{"formula": "fcc iridium (Ir)", "xc": "PBEsol", "average linear thermal expansion coefficient at 300 K [ppm/K]": 6.088, "Grüneisen parameter at 300 K": 2.469, "heat capacity C_p at 300 K [J/(mol K)]": 24.86, "standard entropy at 298.15 K [J/(mol K)]": 35.17, "lab value": "linear thermal expansion coefficient = 6.7 10⁻⁶/K (293 to 473 K), Grüneisen parameter = 1.97, heat capacity = 25 J/(mol K) (fcc, 298 K), standard entropy = 8.48 cal/(mol K) (fcc, 298 K)"}
{"formula": "chromium gallium carbide MAX phase (Cr2GaC)", "case": "(0001) plane strained biaxially by -3%", "xc": "PBEsol+DMFT", "linear specific heat coefficient γ [mJ/(mol K²)]": 8.612, "lab value": "unstrained Cr2GaC (Cr2AlC type, P63/mmc): Sommerfeld coefficient = 20.248 mJ/(mol K²) (specific heat)"}
{"formula": "Sb4Se3S3", "sg": "Pmc21", "xc": "r2SCAN+rVV10", "entropy of lattice vibrations at 50 K [J/(mol K)]": 65, "entropy of lattice vibrations at 100 K [J/(mol K)]": 162, "entropy of lattice vibrations at 200 K [J/(mol K)]": 303, "entropy of lattice vibrations at 298 K [J/(mol K)]": 396, "entropy of lattice vibrations at 600 K [J/(mol K)]": 566, "entropy of lattice vibrations at 1000 K [J/(mol K)]": 692}
{"formula": "La3Mg3Au2In", "sg": "P-62m", "xc": "r²SCAN", "E above hull [meV per atom]": 39, "atomization energy per atom [eV/atom]": 3.52, "total DOS at the Fermi energy [per eV per atom]": 0.81, "unrenormalised electronic heat capacity coefficient [mJ/(mol K²)]": 17.10, "ρ_calc [g/cm^3]": 7.05, "formation energy per atom including spin-orbit coupling [eV/atom]": -0.633}
{"formula": "AsIrLa4S2", "sg": "#10", "xc": "r2SCAN+rVV10", "E above hull [meV per atom]": 64, "atomization energy per atom [eV/atom]": 6.05, "total DOS at the Fermi energy [per eV per atom]": 0.73, "unrenormalised electronic heat capacity coefficient [mJ/(mol K²)]": 13.68, "ρ_calc [g/cm^3]": 6.82, "formation energy per atom including spin-orbit coupling [eV/atom]": -1.820}
{"formula": "amorphous In95Si5 oxide", "xc": "r2SCAN+rVV10", "remark": "a learned potential made the glass", "vibrational entropy at 300 K [k_B per atom]": 2.66, "zero-point energy (ZPE) [meV per atom]": 62.2}
{"formula": "NaTe6Tl3U2", "sg": "#12", "xc": "r2SCAN+rVV10", "E above hull [meV per atom]": 0.0, "atomization energy per atom [eV/atom]": 3.74, "total DOS at the Fermi energy [per eV per atom]": 0.18, "unrenormalised electronic heat capacity coefficient [mJ/(mol K²)]": 5.2, "ρ_calc [g/cm^3]": 7.47, "formation energy per atom including spin-orbit coupling [eV/atom]": -0.777}
{"formula": "Co2Pt", "sg": "#139", "xc": "PBEsol+DMFT", "linear specific heat coefficient γ [mJ/(mol K²)]": 58.92}
{"formula": "NbO6V2", "sg": "#1", "xc": "r2SCAN+U", "heat capacity at constant volume (50 K) [J/(mol K)]": 14.4, "heat capacity at constant volume (100 K) [J/(mol K)]": 54.9, "heat capacity at constant volume (200 K) [J/(mol K)]": 125.1, "heat capacity at constant volume (298 K) [J/(mol K)]": 164.7, "heat capacity at constant volume (600 K) [J/(mol K)]": 205.2, "heat capacity at constant volume (1000 K) [J/(mol K)]": 216.9}
{"formula": "spinel nickel germanate (Ni2GeO4)", "xc": "r2SCAN, quasi-harmonic to first order, at constant pressure, with the electrons' part, if any", "C_P (r²SCAN, T = 300 K) [J/(mol K)]": 131.6}
{"formula": "AuS2Ta", "sg": "#187", "xc": "r²SCAN", "entropy of lattice vibrations at 50 K [J/(mol K)]": 19.6, "entropy of lattice vibrations at 100 K [J/(mol K)]": 46.0, "entropy of lattice vibrations at 200 K [J/(mol K)]": 90.0, "entropy of lattice vibrations at 298 K [J/(mol K)]": 122.8, "entropy of lattice vibrations at 600 K [J/(mol K)]": 187.6, "entropy of lattice vibrations at 1000 K [J/(mol K)]": 237.6}
{"formula": "amorphous Ge22.22Sb22.22Te55.56", "xc": "r2SCAN+rVV10", "remark": "a learned potential made the glass", "vibrational entropy at 300 K [k_B per atom]": 5.83, "zero-point energy (ZPE) [meV per atom]": 18.4}
{"formula": "Sb2ScY", "sg": "#166", "xc": "PET-OMAD-S (machine-learned potential)", "softest optical mode frequency at q = 0 (negative if unstable) [cm⁻¹]": 122.5, "average linear thermal expansion coefficient at 300 K [ppm/K]": 11.62, "α_⊥c(300 K) [ppm/K]": 14.64, "CTE ∥ c at 300 K [ppm/K]": 5.590, "Grüneisen parameter at 300 K": 1.517, "heat capacity C_p at 300 K [J/(mol K)]": 97.32}
{"formula": "BaHfSb2", "sg": "#166", "xc": "r2SCAN+rVV10", "E above hull [meV per atom]": 8, "atomization energy per atom [eV/atom]": 4.55, "total DOS at the Fermi energy [per eV per atom]": 0.17, "unrenormalised electronic heat capacity coefficient [mJ/(mol K²)]": 1.64, "ρ_calc [g/cm^3]": 7.30, "formation energy per atom including spin-orbit coupling [eV/atom]": -0.934}
{"formula": "LaYCo2", "sg": "Amm2", "case": "(010) surface, 10.0 Å film", "xc": "PBEsol+DMFT", "linear specific heat coefficient γ [mJ/(mol K²)]": 11.984}
{"formula": "oP10-chromium tetraboride (CrB4)", "xc": "r²SCAN", "E above hull [meV per atom]": 0.0, "atomization energy per atom [eV/atom]": 5.92, "total DOS at the Fermi energy [per eV per atom]": 0.07, "unrenormalised electronic heat capacity coefficient [mJ/(mol K²)]": 0.85, "ρ_calc [g/cm^3]": 4.34, "lab value": "density = 4.25 g/cm³ (orthorhombic)"}
{"formula": "amorphous Ti65P18Al17", "xc": "r²SCAN", "remark": "a learned potential made the glass", "vibrational entropy at 300 K [k_B per atom]": 3.08, "zero-point energy (ZPE) [meV per atom]": 44.3}
{"formula": "LiSbSr", "sg": "#62", "xc": "r2SCAN+rVV10", "entropy of lattice vibrations at 50 K [J/(mol K)]": 14.4, "entropy of lattice vibrations at 100 K [J/(mol K)]": 41.1, "entropy of lattice vibrations at 200 K [J/(mol K)]": 81.0, "entropy of lattice vibrations at 298 K [J/(mol K)]": 108.0, "entropy of lattice vibrations at 600 K [J/(mol K)]": 158.4, "entropy of lattice vibrations at 1000 K [J/(mol K)]": 196.5}
{"formula": "BeSe2Zn", "sg": "#31", "xc": "r²SCAN", "heat capacity at constant volume (50 K) [J/(mol K)]": 23.2, "heat capacity at constant volume (100 K) [J/(mol K)]": 51.2, "heat capacity at constant volume (200 K) [J/(mol K)]": 77.6, "heat capacity at constant volume (298 K) [J/(mol K)]": 88.0, "heat capacity at constant volume (600 K) [J/(mol K)]": 96.4, "heat capacity at constant volume (1000 K) [J/(mol K)]": 98.4}
{"formula": "CoNi12Rh3", "sg": "P4/mmm", "xc": "r²SCAN", "E above hull [meV per atom]": 17, "atomization energy per atom [eV/atom]": 4.79, "total DOS at the Fermi energy [per eV per atom]": 1.04, "unrenormalised electronic heat capacity coefficient [mJ/(mol K²)]": 39.4, "ρ_calc [g/cm^3]": 9.83}
{"formula": "InSbS", "sg": "C2/m", "xc": "r2SCAN+rVV10", "entropy of lattice vibrations at 50 K [J/(mol K)]": 21.3, "entropy of lattice vibrations at 100 K [J/(mol K)]": 48.6, "entropy of lattice vibrations at 200 K [J/(mol K)]": 89.7, "entropy of lattice vibrations at 298 K [J/(mol K)]": 117.0, "entropy of lattice vibrations at 600 K [J/(mol K)]": 167.7, "entropy of lattice vibrations at 1000 K [J/(mol K)]": 205.5}
{"formula": "AgBiNi3Pd3", "sg": "#38", "xc": "PBEsol+DMFT", "linear specific heat coefficient γ [mJ/(mol K²)]": 50.048}
{"formula": "CuGe3Sc3", "sg": "#12", "xc": "r²SCAN", "E above hull [meV per atom]": 32, "atomization energy per atom [eV/atom]": 4.73, "total DOS at the Fermi energy [per eV per atom]": 0.46, "unrenormalised electronic heat capacity coefficient [mJ/(mol K²)]": 7.70, "ρ_calc [g/cm^3]": 5.52}
{"formula": "Ba2Bi2Mg", "sg": "#36", "xc": "r2SCAN+rVV10", "entropy of lattice vibrations at 50 K [J/(mol K)]": 52.5, "entropy of lattice vibrations at 100 K [J/(mol K)]": 115.0, "entropy of lattice vibrations at 200 K [J/(mol K)]": 193.0, "entropy of lattice vibrations at 298 K [J/(mol K)]": 241.0, "entropy of lattice vibrations at 600 K [J/(mol K)]": 327.0, "entropy of lattice vibrations at 1000 K [J/(mol K)]": 390.5}
{"formula": "VW", "sg": "Fd-3m", "case": "+1.5% biaxial strain in the (111) plane", "xc": "PBEsol+DMFT", "linear specific heat coefficient γ [mJ/(mol K²)]": 5.290}
{"formula": "Pd4Sn2Ti3", "sg": "#164", "xc": "r²SCAN", "E above hull [meV per atom]": 51, "atomization energy per atom [eV/atom]": 4.70, "total DOS at the Fermi energy [per eV per atom]": 0.44, "unrenormalised electronic heat capacity coefficient [mJ/(mol K²)]": 9.36, "ρ_calc [g/cm^3]": 8.96, "formation energy per atom including spin-orbit coupling [eV/atom]": -0.585}
{"formula": "CrRh2", "sg": "P63/mmc", "case": "+1% biaxial strain in the (11-20) plane", "xc": "PBEsol+DMFT", "linear specific heat coefficient γ [mJ/(mol K²)]": 7.380}
{"formula": "H2NiPbPr", "sg": "#194", "xc": "r2SCAN, harmonic, at constant volume", "harmonic heat capacity C_V at 298 K (r2SCAN) [J/(mol K)]": 88.5}
{"formula": "1T-VTe2", "sg": "P-3m1", "case": "+0.5% uniaxial strain along [0001]", "xc": "PBEsol+DMFT", "linear specific heat coefficient γ [mJ/(mol K²)]": 15.348}
{"formula": "Co2GeRuSi2", "sg": "#38", "case": "uniaxially strained by -1% along [001]", "xc": "PBEsol+DMFT", "linear specific heat coefficient γ [mJ/(mol K²)]": 19.632}
{"formula": "Mg2Rh", "sg": "#139", "case": "(110) surface plane, 4.5 Å thick layer", "xc": "PBEsol+DMFT", "linear specific heat coefficient γ [mJ/(mol K²)]": 4.857}
{"formula": "RuRhAl2", "sg": "P4/mmm", "xc": "r²SCAN", "softest optical mode frequency at q = 0 (negative if unstable) [cm⁻¹]": 159.3, "average linear thermal expansion coefficient at 300 K [ppm/K]": 7.560, "α_⊥c(300 K) [ppm/K]": 7.294, "CTE ∥ c at 300 K [ppm/K]": 8.093, "Grüneisen parameter at 300 K": 1.787, "heat capacity C_p at 300 K [J/(mol K)]": 90.04}